Calculated properties

LDA gives tetragonal CdAgAsS4 [#82] a volume of the conventional unit cell of 322.7 Å³ and a number of atoms in the cell of 14.

MACE-MPA-0 (machine-learned potential) gives triclinic NbZnLaBaO6 [#1] a volume of the unit cell (Z = 1) of 138.1 Å³.

r2SCAN+rVV10 predicts that tetragonal Sn2HgMgP4 [#82] has a cell volume of 398.6 Å³ and a number of formula units Z of 2.

r²SCAN predicts that cubic PbNb3 [#221] has a volume of the conventional unit cell (Z = 1) of 76.61 Å³.

HSE06 gives cubic Mg3TeO6 [#206] a volume of the conventional unit cell (Z = 8) of 867.2 Å³.

MACE-MPA-0 (machine-learned potential) predicts that tetragonal GaNi2Zr2Sb [#122] has a unit cell volume of 438.6 Å³ and a number of formula units Z of 4.

SevenNet-l3i5+D3(BJ) (machine-learned potential) predicts that C5H8BrIN2OS [P-1] has a cell volume of 488.7 Å³ and a number of atoms in the cell of 38.

r2SCAN+U predicts that monoclinic Ga2MnCo2O8 [#12] has a volume of the conventional unit cell (Z = 2) of 265.2 Å³ and a volume per atom of 10.20 Å³.

PBEsol gives AuAlO2 [R-3m] a volume of the unit cell (hexagonal axes, 12 atoms) of 129.7 Å³.

r2SCAN+rVV10 gives monoclinic C10H12F6O6 [#4] a cell volume V (Z = 2) of 605.2 Å³ and a volume per atom of 8.900 Å³.

PBE gives rhombohedral BaNa4Te3 [#166] a conventional cell volume (hexagonal axes) of 853.2 Å³, a number of atoms in the cell of 24 and a volume per atom of 35.55 Å³.

mBEEF gives rhombohedral HfLu2MgO6 [#146] a cell volume V (hexagonal axes, Z = 3) of 371.8 Å³.

r²SCAN gives cubic Pd3Bi3O11 [#201] a unit cell volume of 813.3 Å³ and a number of formula units Z of 4.

r2SCANh predicts that triclinic Mg16Sb8N23Cl [#1] has a cell volume of 660.0 Å³ and a number of atoms in the cell of 48.

r²SCAN predicts that rhombohedral HgMg6Se3Te4 [#160] has a volume of the conventional unit cell (hexagonal axes) of 1292 Å³ and a number of formula units Z of 3.

rSCAN gives TlVBr6 [F-43m] a conventional cell volume (Z = 4) of 1061 Å³.